{"compound": "InGa2Al2Sb5", "space_group": "I-4m2", "method": "PBEsol+D3(BJ)", "volume of the unit cell [Å³]": 581.9, "number of formula units Z": 2}
{"compound": "Ta1 W5", "space_group": "Cmmm, no. 65", "method": "TPSS", "unit cell volume [Å³]": 192.1, "number of formula units Z": 2}
{"compound": "At1 Cd4 Cl7", "space_group": "P1, no. 1", "method": "PBEsol", "conventional cell volume (Z = 1) [Å³]": 403.7, "volume per atom [Å³]": 33.64}
{"compound": "In2At3", "space_group": "I41/amd", "method": "r2SCAN", "unit cell volume (Z = 4) [Å³]": 833.3}